First-principles data

crystal  space group  functional  remark  result
Y3Mg3RhGa2  P-62m, #189  r²SCAN  -  E above hull 26 meV per atom; cohesive energy 3.76 eV per atom; density of states at the Fermi level 0.72 per eV per atom; bare electronic specific heat coefficient γ 15.21 mJ/(mol K²); volumetric mass density 4.88 g/cm³
amorphous Ta62Si23B8Ni7  -  r²SCAN  a learned potential made the glass  density of states at the Fermi level 0.52 per eV per atom; bare band specific-heat coefficient γb 1.4 ×10⁻⁴ k_B/K per atom
V2MnRu5  I4/mmm, #139  r²SCAN  -  E above hull 158 meV per atom; cohesive energy 5.60 eV per atom; density of states at the Fermi level 1.16 per eV per atom; bare electronic specific heat coefficient γ 21.76 mJ/(mol K²); volumetric mass density 10.23 g/cm³
TiMn2C  P4/nmm  r²SCAN  -  E above hull 16 meV per atom; cohesive energy 5.16 eV per atom; density of states at the Fermi level 0.40 per eV per atom; bare electronic specific heat coefficient γ 3.76 mJ/(mol K²); volumetric mass density 5.83 g/cm³